We ran r2SCAN meta-GGA on intermetallic PdPtAuZn (space group #216) and found that its calculated band gap is 0.0 eV.

We ran r2SCAN with spin–orbit coupling on negative charge carriers (e⁻) in K$_2$NaInP$_2$ (potassium sodium indium phosphide) (space group #72) and found that its highest power factor over relaxation time (with a coefficient of at least 100 microvolt per K, 300 K) is 1.8 ×10¹⁰ W/(m K² s).

When tetragonal RbLi2AgBr4 (space group I-42m, tetragonal) is calculated with r2SCAN+rVV10, the nearest neighbours (Li–Br) is 2.63 Å, the nearest neighbours (Ag–Br) is 2.69 Å and the nearest neighbours (Rb–Br) is 3.32 Å.

When CaInIrO$_6$ (calcium indium iridium oxide) (space group #163) is calculated with r2SCAN meta-GGA, the nearest neighbours (Ir–O) is 1.90 Å, the nearest neighbours (In–O) is 2.16 Å and the nearest neighbours (Ca–O) is 2.37 Å.

We ran r2SCAN meta-GGA on AuBF$_5$ (space group #85) and found that its calculated band gap is 0.9 eV.

We ran r2SCAN+rVV10 on NpIBrF (space group R3m) and found that its sizes of spin moments (with spin-orbit coupling, Np) is 3.38 μB and its net spin moment (with spin-orbit coupling) is 3.88 μB per formula unit.

When the point defect $\mathrm{H_{i}}$ in Sc$_3$InS$_6$ (scandium indium sulfide) (space group #146) (under the most favorable growth conditions for the defect) is calculated with r2SCAN with HSE06 band edges, the formation energy with Fermi level at valence band top (charge +1) is -0.23 eV and the formation energy with Fermi level at valence band top (charge -1) is 4.13 eV.

We ran r2SCAN meta-GGA on a (10$\bar{1}$1)-oriented surface of KTlO$_2$ (potassium thallium oxide) (space group #166) (half a layer of K termination above O, from the bulk band edges) and found that its surface ionization energy is 4.1 eV.

We ran r2SCAN meta-GGA on RhMgAsO$_6$ (space group #163) and found that its volume is 10 Å³/atom.

We ran r2SCAN meta-GGA on intermetallic FePt$_6$Sn (space group #123) and found that its elastic constant (C11) is 315 GPa, its elastic constant (C12) is 198 GPa, its elastic constant (C13) is 191 GPa, its elastic constant (C33) is 305 GPa, its elastic constant (C44) is 81.9 GPa and its elastic constant (C66) is 95.4 GPa.

We ran PET-OMat-S (machine-learned potential) on SrNiGe$_3$ (strontium nickel germanide) (space group #107) and found that its volume is 19 Å³/atom.

We ran r2SCAN meta-GGA on LaSiF$_7$ (space group #11) and found that its field gradient Vzz (La) is 12.7 ×10²¹ V/m², its field gradient's asymmetry (La) is 0.65, its quadrupole coupling size (La) is 63.1 MHz, its highest NQR line (La) is 12.9 MHz, its field gradient Vzz (Si) is -0.39 ×10²¹ V/m² and its field gradient's asymmetry (Si) is 0.89.

We ran r2SCAN meta-GGA on MgSc$_2$Zr$_3$N$_6$ (magnesium scandium zirconium nitride) (space group #12) and found that its permittivity at 633 nm (ε1) is -0.28 and its permittivity at 633 nm (ε2) is 0.80.

When CuBiOSe (space group #129) is calculated with a search for surface states (r2SCAN) (remark: may differ on a face or cut of like energy), the calculated reach of empty surface states into the gap is 0.00 eV, the calculated reach of filled surface states into the gap is 0.40 eV and the calculated part of the gap that surface states fill is 0.40 eV.

When the (11-20) surface of Al2NP (space group R3m) (8.7 Å film) is calculated with GGA-PBEsol, the surface electron affinity is 4.4 eV.

When intermetallic Sr$_2$Pd$_5$Cu$_5$ (space group #47) is calculated with r2SCAN meta-GGA, the reflectance (450 nm) is 58 %, the reflectance (550 nm) is 59 %, the reflectance (633 nm) is 59 % and the reflectance (650 nm) is 60 %.

When intermetallic Sc$_2$Mg$_3$Ga$_3$ (space group #6) is calculated with r2SCAN meta-GGA, the absorption of a small sphere in water (400 to 700 nm) is 13 μm²/μm³ and the absorption of a small sphere in water (700 to 1350 nm) is 4.7 μm²/μm³.

We ran r2SCAN meta-GGA on La$_2$RhIrGe$_2$ (lanthanum rhodium iridium germanide) (space group #26) and found that its reflectance (450 nm) is 47 %, its reflectance (550 nm) is 46 %, its reflectance (633 nm) is 45 % and its reflectance (650 nm) is 46 %.

When MgGaF$_5$ (magnesium gallium fluoride) (space group #20) (calculated at 600 K) is calculated with r2SCAN meta-GGA, the frequency below which heat is carried (50%) is 64 cm-1 and the frequency below which heat is carried (90%) is 222 cm-1.

We ran r2SCAN+rVV10 on hexagonal Zr$_5$Ge$_3$(10$\bar{1}$0) deposited on orthorhombic Sb$_2$Se$_3$(100) and found that its shortest distance across is 2.61 Å and its interface dipole is -1.16 eV.

When Sr3Ag4Sb4 (space group Immm) is calculated with r2SCAN+rVV10, the reflectance (450 nm) is 47 %, the reflectance (550 nm) is 45 %, the reflectance (633 nm) is 40 % and the reflectance (650 nm) is 40 %.

We ran HSE06 hybrid DFT on Sn on Bi's site in BiSb7Te12 (space group C2/m) and found that its transition level above valence band (0/-1) is 0.00 eV and its transition level below conduction band (0/-1) is 0.48 eV.

We ran r2SCAN meta-GGA on RbBa3TaO6 (space group R-3c) and found that its field gradient Vzz (O) is -1.15 ×10²¹ V/m², its field gradient's asymmetry (O) is 0.75, its quadrupole coupling size (O) is 0.712 MHz and its highest NQR line (O) is 0.196 MHz.

When Bi3Mn4O12(NO3) (space group P312) is calculated with r2SCAN+U+rVV10, the elastic constant (C11) is 227 GPa, the elastic constant (C12) is 85.4 GPa, the elastic constant (C13) is 53.9 GPa, the elastic constant (C33) is 118 GPa, the elastic constant (C44) is 21.3 GPa and the elastic constant (C15) is 8.4 GPa.

When intermetallic Mg$_5$NiPt$_6$ (space group #71) is calculated with r2SCAN meta-GGA, the log moment slope with log volume is 1.42 and the hydrostatic bulk modulus is 148 GPa.

When MgCdVO$_4$ (magnesium cadmium vanadium oxide) (space group #8) is calculated with r2SCAN meta-GGA (remark: doubtful), the hole mass (harmonic mean over directions) is 3.988 m_e.

We ran r2SCAN+rVV10 on cubic Nb$_3$Sn(110) deposited on cubic La$_2$Hf$_2$O$_7$(110) (remark: this method failed a lab check: work of separation) and found that its work of separation is 1.40 J/m².

When Be$_2$Mg$_2$ON$_2$ (space group #166) is calculated with diffusion Monte Carlo on cohesion (with LDA's fixed nodes, against r2SCAN), the correction by diffusion Monte Carlo to the cohesive energy is -0.17 eV per atom.

When beta-FeB (space group #62) is calculated with r2SCAN meta-GGA, the net moment is 0.0 μB/atom. As measured, it has a saturation moment per atom of 0.56 μB (FeB type, bulk magnetic measurements).

When PrPdSn (space group P-62m) is calculated with r2SCAN meta-GGA, the bulk modulus is 93 GPa.

We ran r2SCAN with HSE06 band edges on F on O's site in Ba6SrZr(BO3)6 (space group R-3) (site 18f at 0.04 0.87 0.16, in the growth that favours it most) (remark: further charges may be stable) and found that its formation energy with Fermi level at valence band top (charge +1) is -2.44 eV.

We ran r2SCAN+U and HSE06 on TiV$_3$O$_8$ (titanium vanadium oxide) (space group #9) and found that its largest longitudinal e is 0.44 C/m², its largest longitudinal d is 2.9 pC/N, its largest shear d is 4.0 pC/N, its size of hydrostatic d is 1.1 pC/N, its largest longitudinal g is 16.1 mV m/N and its largest thickness coupling k2 is 0.4 %.